Computed values

* InMgCs2Sb2 (No. 72): r2SCAN+rVV10 energy above hull 59 meV/atom, cohesive energy 2.53 eV/atom, states at Fermi level 0.13 per eV per atom, unenhanced Sommerfeld coefficient 1.86 mJ/(mol K²), density 4.78 g/cm³, formation energy with spin-orbit coupling -0.594 eV/atom